Computed values

Within r²SCAN, V7Mo [R-3m] is found to have a largest atomic moment of 0.72 μB, a magnetisation of 0.00 T, a size of the spin polarisation at Fermi level of 0.00 % and a lead of parallel spins over the best other order of -9 meV per magnetic atom. Within r²SCAN, cubic Yb4As3 (remark: the magnetic order is undecided) is found to have a largest atomic moment of 0.24 μB, a magnetisation of 0.00 T, a size of the spin polarisation at Fermi level of 0.00 % and a lead of parallel spins over the best other order of 0.0 meV per magnetic atom. Within r²SCAN, Lu3MgCo2 [P4/mmm] is found to have a largest atomic moment of 1.34 μB, a magnetisation of 0.11 T, a size of the spin polarisation at Fermi level of 45 % and a lead of parallel spins over the best other order of 11 meV per magnetic atom. CoRh2Se4 [C2/m] was studied in r²SCAN, where its largest atomic moment equals 2.19 μB, its magnetisation equals 0.00 T, its size of the spin polarisation at Fermi level equals 0.00 % and its lead of parallel spins over the best other order equals -83.8 meV per magnetic atom. Within PBEsol, Cd8Zn23CoTe32 [P-42m] is found to have a largest atomic moment of 2.00 μB, a magnetisation of 0.00 T and a lead of parallel spins over the best other order of -6 meV per magnetic atom. Within r²SCAN, Cs2NiCl5 [P4/mmm] is found to have a largest atomic moment of 0.80 μB, a magnetisation of 0.00 T and a lead of parallel spins over the best other order of -144 meV per magnetic atom. Gd3Pd5 [Cmcm] was studied in r²SCAN (remark: the magnetic order is undecided), where its largest atomic moment equals 7.08 μB, its magnetisation equals 0.53 T, its size of the spin polarisation at Fermi level equals 8 % and its lead of parallel spins over the best other order equals -8 meV per magnetic atom. Within r²SCAN, Fe8Co2Ga [C2/m] is found to have a largest atomic moment of 2.84 μB, a magnetisation of 2.25 T, a size of the spin polarisation at Fermi level of 31 % and a lead of parallel spins over the best other order of 85 meV per magnetic atom. Within r²SCAN, Gd2BeSi3 [Fmmm] is found to have a largest atomic moment of 7.10 μB, a magnetisation of 0.00 T, a size of the spin polarisation at Fermi level of 0.00 % and a lead of parallel spins over the best other order of -24 meV per magnetic atom.